Computed values

| crystal | symmetry | functional | result |
|---|---|---|---|
| Zn4CdMgO6 | Pmm2, no. 25 | r²SCAN | unit cell volume 149.4 Å³; number of formula units Z 1; volume per atom 12.45 Å³ |
| Al2ZnSe4 | Ama2, no. 40 | PET-OMAD-S (machine-learned potential) | volume of the unit cell (Z = 4) 660.2 Å³ |
| Al12Ba7NaKO24Te | R3m, no. 160 | r²SCAN | volume of the conventional unit cell (hexagonal axes) 2702 Å³; number of formula units Z 3; volume per atom 19.58 Å³ |
| CuBaRaSi | Pmmn, no. 59 | r²SCAN | conventional cell volume 256.4 Å³; number of atoms in the cell 8 |
| In2CuAsSe2 | I-4m2, no. 119 | r²SCAN | unit cell volume (Z = 2) 310.7 Å³ |
| SiO2 | C222_1, no. 20 | GGA-PBEsol | unit cell volume 365.7 Å³; number of atoms in the cell 24 |
| AlGa3O6 | Cm, no. 8 | PET-MAD-S 1.6 (machine-learned potential) | cell volume 203.6 Å³; number of formula units Z 2; volume per atom 10.18 Å³ |
| V3Bi3O11 | R-3, no. 148 | r²SCAN | cell volume V (hexagonal axes, 204 atoms) 2434 Å³ |
| IrLi | P-6m2, no. 187 | r²SCAN | volume of the unit cell 26.50 Å³; number of atoms in the cell 2 |
| Ag2N2C2SO | Pm, no. 6 | rev-vdW-DF2 | volume of the conventional unit cell (Z = 1) 137.7 Å³ |
| Sn3PtO8 | Pmn2_1, no. 31 | r2SCAN+rVV10 | unit cell volume (24 atoms) 279.6 Å³; volume per atom 11.65 Å³ |
| B2 MoW | Pm-3m, no. 221 | PET-OMat-S (machine-learned potential) | unit cell volume (2 atoms) 31.95 Å³; volume per atom 15.98 Å³ |